DFT results

scandium zirconium nitride ScZr2N3 [Immm, no. 71]
functional: r²SCAN with the coupling to phonons
electronic heat capacity coefficient γel (r2SCAN functional): 5.33 mJ/(mol K²)

Mo3Al2Ge4 [C222]
functional: r²SCAN with the coupling to phonons
electronic heat capacity coefficient γel (r2SCAN functional): 17.07 mJ/(mol K²)

Sn4P3 [R-3m]
functional: r²SCAN with the coupling to phonons
electronic heat capacity coefficient γel (r2SCAN functional): 6.35 mJ/(mol K²)

ScHf3N4 [R-3m]
functional: r²SCAN with the coupling to phonons
electronic heat capacity coefficient γel (r2SCAN functional): 8.35 mJ/(mol K²)

Ti2VMoC4 [P63/mmc]
functional: r²SCAN with the coupling to phonons
electronic heat capacity coefficient γel (r2SCAN functional): 7.77 mJ/(mol K²)

titanium tungsten carbide Ti4WC5 [C2/m, no. 12]
functional: r²SCAN with the coupling to phonons
electronic heat capacity coefficient γel (r2SCAN functional): 9.03 mJ/(mol K²)

Ta6Mo5Pt [Immm]
functional: r²SCAN with the coupling to phonons
electronic heat capacity coefficient γel (r2SCAN functional): 15.74 mJ/(mol K²)

ThZr5Ni2 [Amm2]
functional: r²SCAN with the coupling to phonons
electronic heat capacity coefficient γel (r2SCAN functional): 54.51 mJ/(mol K²)